monoclinic MnGeSe4 (P2/m) (↑↓↑↓ spin stacking of (001) planes) was studied in rev-vdW-DF2, where its net spin moment equals 0.00 μB per atom. Within r2SCAN, rhombohedral Zr3N2 (R-3c) is found to have a net spin moment of 0.00 μB per atom. Within r2SCAN, hexagonal Zr5NiSb3 (P63/mcm) is found to have a net spin moment of 0.00 μB per atom. Within optPBE-vdW, orthorhombic Zr4TiAl3 (Fmmm) is found to have a net spin moment of 0.09 μB per atom.